With r²SCAN, we obtain for Bi10PdCoLa13Te3 in No. 146 a unit cell volume (hexagonal axes, 84 atoms) of 2896 Å³ and a volume per atom of 34.48 Å³.
With r²SCAN, we obtain for Zn3Fe3NbZr5 in No. 35 a unit cell volume (Z = 2) of 411.1 Å³.